According to HSE12s, cubic TaNb in Fd3̄m, cubic has a cell volume of 288.8 Å³, a number of formula units Z of 8 and a volume per atom of 18.05 Å³.

At the r2SCAN+rVV10 level, Rb8Pd3Sb8 in C2/m shows a cell volume V (Z = 2) of 1368 Å³.

According to GGA-PBEsol, IrPtGe in F-43m has a cell volume (Z = 4) of 190.1 Å³ and a volume per atom of 15.84 Å³.

According to MS-B86bl, Tl2LiMnH6 in P-3m1 has a volume of the conventional unit cell of 135.6 Å³ and a number of formula units Z of 1.

At the HSE level, MgZnSi2Sb2As2 in C2 shows a unit cell volume of 408.9 Å³, a number of atoms in the cell of 16 and a volume per atom of 25.56 Å³.

According to HSEsol, monoclinic Ca₇CrSn₄Se₁₆ in C2/m, monoclinic has a unit-cell volume of 1494 Å³ and a number of formula units Z of 2.

According to GFN1-xTB (tight binding), tetragonal Si₃Ge in P4̄m2, tetragonal has a unit-cell volume of 90.24 Å³ and a number of formula units Z of 1.

According to r²SCAN, monoclinic Ca₂Ru₃O₈ in C2/m, monoclinic has a unit-cell volume of 332.5 Å³ and a number of atoms in the cell of 26.

At the GGA-PBEsol level, C40 MoSi₂ shows a volume of the unit cell of 119.2 Å³ and a number of atoms in the cell of 9.

At the r²SCAN level, hexagonal MoAs in P6̄m2, hexagonal shows a unit cell volume (Z = 1) of 32.29 Å³.

According to r²SCAN, tetragonal YRu₂Ge₂ in I4/mmm, tetragonal has a conventional cell volume (Z = 2) of 177.0 Å³ and a volume per atom of 17.70 Å³.

According to PBE+D4, HgZn3S2Se2 in P3m1 has a unit-cell volume of 182.4 Å³, a number of formula units Z of 1 and a volume per atom of 22.80 Å³.

According to MACE-MPA-0 (machine-learned potential), hexagonal ScCu₃Ga₂ in P6₃/mmc, hexagonal has a unit-cell volume (12 atoms) of 177.8 Å³.

According to rev-vdW-DF2, trirutile ZnSb₂O₆ has a cell volume V (18 atoms) of 209.3 Å³.

According to PET-MAD-S 1.6+D3(BJ) (machine-learned potential), Cs4PbCl6 in R-3c has a unit cell volume (hexagonal axes) of 2459 Å³, a number of atoms in the cell of 66 and a volume per atom of 37.26 Å³.

At the AM05 level, trigonal FrRbAg₂Te₂ in P3̄m1, trigonal shows a conventional cell volume of 217.2 Å³, a number of atoms in the cell of 6 and a volume per atom of 36.20 Å³.

At the HSE level, cubic CdLa₃O in Pm3̄m, cubic shows a unit-cell volume (5 atoms) of 131.9 Å³.

According to GGA-PBE, PbSiGe2 in P3m1 has a unit cell volume (Z = 3) of 327.2 Å³.

At the LDA level, cubic V₂GaO₄ in Fd3̄m, cubic shows a unit-cell volume of 540.7 Å³ and a number of atoms in the cell of 56.

At the r2SCAN+rVV10 level, monoclinic VPS₄ in C2/m, monoclinic shows a unit cell volume (Z = 4) of 493.4 Å³.

At the GGA-PBE level, Nb3IrB3 in C2/m shows a conventional cell volume (28 atoms) of 333.2 Å³.

At the r2SCAN+rVV10 level, tetragonal Cs₂AgAuCl₆ in I4cm, tetragonal shows a unit cell volume of 1172 Å³ and a number of formula units Z of 4.

At the r²SCAN level, tetragonal Ag₂BeSiSe₄ in I4̄, tetragonal shows a unit cell volume (Z = 2) of 357.4 Å³ and a volume per atom of 22.34 Å³.

According to r²SCAN, tetragonal TiNi₄As₂ in P4₂/mnm, tetragonal has a volume of the unit cell of 177.2 Å³ and a number of atoms in the cell of 14.